DFT results

Al4InN5 (space group P2_1, monoclinic); r2SCAN meta-GGA; bulk modulus 197 GPa
Sc2Mn3Fe (space group P63/mmc); DFT (PBEsol); shear modulus 55 GPa; Young's modulus 150 GPa
I12LiRuSc6 (space group R-3, rhombohedral); r²SCAN+rVV10; density 4.88 g/cm³; energy above competing phases 5 meV/atom; cohesive energy 3.84 eV/atom
CaLa4Pt4 (space group I4/m); r2SCAN meta-GGA; bulk modulus 50 GPa